[HSE06+BSE] CaHfSi₂O₇ (C2): Eb (lowest direct exciton) = 1.059 eV, EX (lowest bright state) = 6.057 eV, real part of the complex refractive index at 589 nm with excitonic effects = 1.836
[HSE06+BSE] MgCN2 (R-3m): Eb (lowest direct exciton) = 1.437 eV, real part of the complex refractive index at 589 nm with excitonic effects = 1.922
[G0W0+BSE] YOF (R-3m), on the lattice of BiOF: Eb (lowest direct exciton) = 1.232 eV, real part of the complex refractive index at 589 nm with excitonic effects = 1.890; vs lab value: unstrained YOF (orthorhombic): refractive index 1.76 (at 589 nm)
[HSE06+BSE] LiLuS₂ (R-3m), (0001) plane strained biaxially by -4.5% (remark: doubtful): Eb (lowest direct exciton) = 0.423 eV, EX (lowest bright state) = 3.304 eV, real part of the complex refractive index at 589 nm with excitonic effects = 2.741
[HSE06+BSE] N (P-1): Eb (lowest direct exciton) = 5.916 eV, EX (lowest bright state) = 7.550 eV, real part of the complex refractive index at 589 nm with excitonic effects = 1.414; vs lab value: N2 (solid): refractive index 1.22 (4 K)
[G0W0+BSE] Na₂ZnF₄ (I4/mmm): Eb (lowest direct exciton) = 2.292 eV, EX (lowest bright state) = 8.344 eV, real part of the complex refractive index at 589 nm with excitonic effects = 1.360
[HSE06+BSE] MoO₃-II, +4.5% biaxial strain in (001), no Poisson relaxation: Eb (lowest direct exciton) = 1.816 eV, EX (lowest bright state) = 3.594 eV, real part of the complex refractive index at 589 nm with excitonic effects = 2.321; vs lab value: unstrained MoO3 (Pnma): refractive index 2.3
[HSE06+BSE] ZrMo₂O₈ (P-3m1), uniaxial strain ∥ [1-100]: +2%, transverse dimensions constant: Eb (lowest direct exciton) = 1.275 eV, EX (lowest bright state) = 3.631 eV, real part of the complex refractive index at 589 nm with excitonic effects = 2.092
[HSE06+BSE] rocksalt CaO, under uniaxial strain of +3% in the [110] direction: Eb (lowest direct exciton) = 0.472 eV, EX (lowest bright state) = 5.040 eV, real part of the complex refractive index at 589 nm with excitonic effects = 2.014; vs lab value: unstrained CaO (Fm-3m): refractive index 1.838 (free lime in clinker)
[G0W0+BSE] RbSbF₆ (R-3): Eb (lowest direct exciton) = 4.693 eV, EX (lowest bright state) = 7.185 eV, real part of the complex refractive index at 589 nm with excitonic effects = 1.290
[HSE06+BSE] KScO₂ (P6₃/mmc): Eb (lowest direct exciton) = 1.026 eV, EX (lowest bright state) = 4.996 eV, real part of the complex refractive index at 589 nm with excitonic effects = 1.986
[HSE06+BSE] NbNO2F6 (C2/m), at 1.5 GPa: Eb (lowest direct exciton) = 3.014 eV, EX (lowest bright state) = 4.354 eV, real part of the complex refractive index at 589 nm with excitonic effects = 1.673
[HSE06+BSE] AgZnNbO₄ (I-4): Eb (lowest direct exciton) = 0.936 eV, EX (lowest bright state) = 3.352 eV, real part of the complex refractive index at 589 nm with excitonic effects = 1.960
[HSE06+BSE] XeF₃ (P2₁/c): Eb (lowest direct exciton) = 3.439 eV, EX (lowest bright state) = 3.239 eV
[HSE06+BSE] CaC₂N₂Se₂ (C2/c): Eb (lowest direct exciton) = 1.033 eV, real part of the complex refractive index at 589 nm with excitonic effects = 2.193
[HSE06+BSE] GaVO4 (P2/c), on the lattice of GaTaO4: Eb (lowest direct exciton) = 0.327 eV, EX (lowest bright state) = 2.393 eV